Calculated properties

compound; space group; theory; result
Pt2Te; P63/mmc; r2SCAN; volume of the unit cell (Z = 2) 117.4 Å³
zinc bromide; P-3m1, trigonal; rVV10; volume of the unit cell (3 atoms) 77.21 Å³
Zr3MoN5; P-1, triclinic; HSE06; volume of the unit cell (Z = 4) 413.6 Å³
Mg3AuAg2; P4/mmm; AM05; "volume of the unit cell 105.4 Å³; number of atoms in the cell 6; volume per atom 17.57 Å³"